SrNbSbO6 (P312) / r²SCAN / max. Γ phonon freq. (computed cell) 716.2 cm^-1
Al2IrFe (P4/mmm, #123) / r²SCAN / interband ε_2 at 3 eV 11 / interband ε_2 at 5 eV 9.4
SrCa3O4 (Pm-3m), +3% biaxial strain in the (001) plane / PBEsol+D3(BJ) / lowest zone-center optical phonon frequency (negative if imaginary) 122.1 cm^-1 / average ε_∞ 3.860 / static refractive index n(0) averaged over directions 1.965 / linear birefringence (e-ray index minus o-ray index) 0.010
Al2GaYN4 (Pmm2, #25), +1.2% uniaxial strain along [010] / r²SCAN+D3(BJ)-ATM / cell volume per atom 12.2 Å3/atom